{"formula": "CsWN2F", "sg": "P4/mmm", "xc": "DFT-PBEsol", "cell volume (5 atoms) [Å³]": 71.39, "volume per atom [Å³]": 14.28}
{"formula": "ScCu2", "sg": "I4/mmm", "xc": "MS2", "cell volume [Å³]": 88.44, "number of formula units Z": 2}
{"formula": "Tl3CeY2S6", "sg": "C2/m", "xc": "r2SCAN+rVV10", "cell volume [Å³]": 637.2, "number of atoms in the cell": 24}
{"formula": "Cs2BiPaO6", "sg": "Fm-3m", "xc": "DFT-r2SCAN", "cell volume (40 atoms) [Å³]": 662.0, "volume per atom [Å³]": 16.55}
{"formula": "La4ZnPdN4", "sg": "Cmmm", "xc": "DFT-r2SCAN", "cell volume [Å³]": 358.8, "number of atoms in the cell": 20, "volume per atom [Å³]": 17.94}
{"formula": "Cu2ZnGaTe4", "sg": "C2", "xc": "DFT-r2SCAN", "cell volume (Z = 2) [Å³]": 431.2}
{"formula": "Sr4HfPbO8", "sg": "P2/m", "xc": "DFT-PBEsol", "cell volume (14 atoms) [Å³]": 210.0, "volume per atom [Å³]": 15.00}
{"formula": "Y2HfN3", "sg": "I4/mmm", "xc": "DFT-r2SCAN", "cell volume (Z = 2) [Å³]": 161.7}
{"formula": "BaMg2Ni3", "sg": "P4/mmm", "xc": "PET-OMat-S (machine-learned potential)", "cell volume (Z = 1) [Å³]": 108.5}
{"formula": "monoclinic zinc tungstate", "xc": "DFT-r2SCAN", "cell volume (12 atoms) [Å³]": 132.4}
{"formula": "NaTiO(BO3)", "sg": "Pnma", "xc": "DFT-r2SCAN", "cell volume [Å³]": 306.0, "number of atoms in the cell": 28}
{"formula": "CdNbPt2", "sg": "P4/mmm", "xc": "PET-OMAD-S (machine-learned potential)", "cell volume (4 atoms) [Å³]": 65.59}
{"formula": "RuBe2Si", "sg": "Fm-3m", "xc": "DFT-r2SCAN", "cell volume (Z = 4) [Å³]": 165.1}
{"formula": "CoNi2Zn", "sg": "I4/mmm", "xc": "MACE-MPA-0 (machine-learned potential)", "cell volume (8 atoms) [Å³]": 92.77}
{"formula": "3R-copper aluminum oxide", "xc": "DFT-PBE", "cell volume (hexagonal axes) [Å³]": 123.1, "number of formula units Z": 3, "volume per atom [Å³]": 10.26}
{"formula": "FrBaSbS4", "sg": "P21/m", "xc": "r2SCAN+rVV10", "cell volume [Å³]": 467.2, "number of atoms in the cell": 14}
{"formula": "CdCoO2", "sg": "P4/mmm", "xc": "DFT-PBEsol", "cell volume (Z = 1) [Å³]": 45.36}
{"formula": "Si2CGe", "sg": "P-4m2", "xc": "DFT-r2SCAN", "cell volume (Z = 1) [Å³]": 60.31, "volume per atom [Å³]": 15.08}
{"formula": "Si2STe2Se", "sg": "Cm", "xc": "vdW-DF2", "cell volume [Å³]": 418.7, "number of formula units Z": 2}
{"formula": "CdZnWO4", "sg": "Pmc21", "xc": "DFT-PBEsol", "cell volume [Å³]": 162.5, "number of formula units Z": 2}
{"formula": "KSrNbBiO6", "sg": "F-43m", "xc": "DFT-PBEsol", "cell volume (40 atoms) [Å³]": 577.8, "volume per atom [Å³]": 14.44}
{"formula": "GeSSe", "sg": "Pc", "xc": "DFT (LDA)", "cell volume (12 atoms) [Å³]": 284.1}
{"formula": "YIn3O6", "sg": "R3", "xc": "DFT-PBEsol", "cell volume (hexagonal axes, Z = 3) [Å³]": 395.3}
{"formula": "BN", "sg": "P-6m2", "xc": "optB86b-vdW", "cell volume [Å³]": 35.29, "number of atoms in the cell": 4}
{"formula": "TeO2", "sg": "Pa-3", "xc": "DFT-r2SCAN", "cell volume [Å³]": 156.7, "number of formula units Z": 4, "volume per atom [Å³]": 13.06}
{"formula": "KNiS2", "sg": "C2/c", "xc": "DFT-PBE", "cell volume [Å³]": 378.5, "number of atoms in the cell": 16, "volume per atom [Å³]": 23.66}
{"formula": "Cu3Co9O16", "sg": "P-4", "xc": "r2SCAN+U", "cell volume [Å³]": 270.8, "number of formula units Z": 1, "volume per atom [Å³]": 9.670}
{"formula": "ytterbium(II) bromide (YbBr2)", "sg": "Pnnm", "xc": "SCAN+rVV10", "cell volume [Å³]": 182.3, "number of atoms in the cell": 6}
{"formula": "BeSnO2", "sg": "I-42d", "xc": "DFT-PBEsol", "cell volume [Å³]": 181.0, "number of formula units Z": 4}
{"formula": "HfTi2SiO8", "sg": "Pm", "xc": "MACE-MPA-0+D3(BJ) (machine-learned potential)", "cell volume (Z = 1) [Å³]": 123.5}
{"formula": "Pt4CuAl3", "sg": "I4/mmm", "xc": "DFT-r2SCAN", "cell volume [Å³]": 224.6, "number of atoms in the cell": 16, "volume per atom [Å³]": 14.04}
{"formula": "Ru3Rh", "sg": "P63/mmc", "xc": "DFT-r2SCAN", "cell volume (Z = 2) [Å³]": 108.2}